{"formula": "KOH·3H2O", "sg": "Amm2, no. 38", "xc": "r2SCAN+rVV10", "total magnetic moment [μB per formula unit]": 0.00}
{"formula": "MnB2", "sg": "P6/mmm, no. 191", "xc": "PBEsol", "total magnetic moment per formula unit [μB]": 0.00}
{"formula": "Hf3Cr3C4", "sg": "P3m1, no. 156", "xc": "r2SCAN", "remark": "another spin order may be lower", "magnetic moment [μB per formula unit]": 6.70}
{"formula": "Ruddlesden–Popper Cs2PbI2Cl2", "xc": "HSEsol", "net moment [μB/formula unit]": 0.00}
{"formula": "BaZnO2", "sg": "P3121, no. 152", "xc": "HSE06", "total spin moment [μB per formula unit]": 0.00}
{"formula": "SrMoF6", "sg": "I4/m, no. 87", "xc": "HSE06", "remark": "other calculations of this phase find no net moment", "net magnetic moment [μB per formula unit]": 2.0}
{"formula": "WReS3Se", "sg": "P3m1", "xc": "PBE", "net moment per formula unit [μB]": 0.49}
{"formula": "ScZrPb", "sg": "P4/nmm, no. 129", "xc": "r2SCAN", "magnetic moment per formula unit [μB]": 0.00}
{"formula": "Ti3Mn5Co3Zn", "sg": "P3m1, no. 156", "xc": "PBEsol", "remark": "another spin order may be lower", "magnetic moment [μB/formula unit]": 2.30}
{"formula": "CoPdNi4", "sg": "P3m1, no. 156", "xc": "PBEsol+SOC", "remark": "another spin order may be lower", "net moment [μB per formula unit]": 4.50}
{"formula": "PbO2", "sg": "P-3m1", "xc": "HSE06+D3", "net magnetic moment per formula unit [μB]": 0.00}
{"formula": "Hf2Zr7InC8Sb", "sg": "P-6m2", "xc": "r2SCAN", "total magnetic moment [μB/formula unit]": 0.00}
{"formula": "Rb2AgAu2", "sg": "Immm, no. 71", "xc": "r2SCAN+rVV10", "magnetic moment [μB/formula unit]": 0.00}
{"formula": "HfTi2Ga", "sg": "Cmcm, no. 63", "xc": "r2SCAN", "net magnetic moment [μB/formula unit]": 0.00}
{"formula": "K3Ce2TiS6", "sg": "C2/m", "xc": "r2SCAN+rVV10", "total spin moment per formula unit [μB]": 0.00}
{"formula": "VMoC2", "sg": "R-3m, no. 166", "xc": "r2SCAN", "net moment [μB per formula unit]": 0.10}
{"formula": "NiGa15AlSn7O40", "sg": "P1, no. 1", "xc": "r2SCANh", "total spin moment [μB per formula unit]": 0.00}
{"formula": "TeS2", "sg": "C2, no. 5", "xc": "r2SCAN", "magnetic moment [μB per formula unit]": 0.00}
{"formula": "Nb2CAs MAX phase", "sg": "P63/mmc", "xc": "r2SCAN", "net moment [μB/formula unit]": 0.00}
{"formula": "ZrNb2B4", "sg": "Immm, no. 71", "xc": "r2SCAN", "net moment [μB per formula unit]": 0.00}
{"formula": "C40 NbSi2", "sg": "P6222", "xc": "revPBE+D3", "total magnetic moment per formula unit [μB]": 0.00}
{"formula": "GdPt7Pb2", "sg": "I4/mmm, no. 139", "xc": "r2SCAN", "remark": "the magnetic order is undecided", "total magnetic moment [μB/formula unit]": 0.00}
{"formula": "BaHg2ZnSe4", "sg": "I222, no. 23", "xc": "r2SCAN+rVV10", "magnetic moment per formula unit [μB]": 0.00}
{"formula": "La5V3O7Se6", "sg": "Pmmn", "xc": "r2SCAN", "magnetic moment [μB per formula unit]": 4.00}